formula, symmetry, theory, result
intermetallic Ti₂Ni, I4/mmm, HSE, volume of the unit cell (6 atoms) 86.28 Å³; volume per atom 14.38 Å³
antiperovskite Mn4N, Pm-3m, r²SCAN, volume of the unit cell 63.23 Å³; number of formula units Z 1
Zr2Sn, I4/mcm, r²SCAN, volume of the unit cell (12 atoms) 274.9 Å³; volume per atom 22.91 Å³
Cu₂GaAlS₃Se, P1, PET-MAD-S 1.6 (machine-learned potential), volume of the unit cell 153.9 Å³; number of formula units Z 1
L12 FePt₃, Pm-3m, LDA, volume of the unit cell (Z = 1) 55.84 Å³
intermetallic LiZrPtIn, F-43m, vdW-DF3-opt2, volume of the unit cell 274.9 Å³; number of formula units Z 4
Ga₆TeSe₂S₃, P3m1, MACE-MPA-0+D3(BJ) (machine-learned potential), volume of the unit cell 289.1 Å³; number of atoms in the cell 12
intermetallic GdPd₃, Pm-3m, r²SCAN, volume of the unit cell 70.32 Å³; number of formula units Z 1